At the HSE level, Li on Zn's site next to a vacancy of O in wurtzite ZnO (space group P63mc) (remark: a level of Li_Zn(0) may be missing; Li_Zn probably holds its hole too weakly here) shows a binding energy (positive if they attract) (Fermi level at the valence band's top) of 1.26 eV and a binding energy (positive if they attract) (between neutral defects) of 2.06 eV.
At the HSE level, Be_In–N_P in InP shows a binding energy (positive if they attract) (Be_In(-1) + N_P(0) + 3 h⁺ → Be_In–N_P(+2)) of 0.40 eV and a binding energy (positive if they attract) (Be_In(-1) + N_P(0) → Be_In–N_P(-1)) of -0.14 eV.
According to HSE, Hᵢ–Hᵢ in alpha-Al₂O₃ (remark: a lower state of H_i–H_i(+3) may be missing) has a binding energy (positive if they attract) (H_i(+1) + H_i(+1) + h⁺ → H_i–H_i(+3)) of 0.51 eV.
According to PBE0, C_B–O_N in c-BN has a binding energy (positive if they attract) (C_B(+1) + O_N(+1) → C_B–O_N(+2)) of -1.57 eV, a binding energy (positive if they attract) (C_B(0) + O_N(+1) → C_B–O_N(+1)) of 1.86 eV, a binding energy (positive if they attract) (C_B(-1) + O_N(+1) → C_B–O_N(0)) of 2.70 eV and a binding energy (positive if they attract) (C_B(-1) + O_N(0) → C_B–O_N(-1)) of 2.51 eV.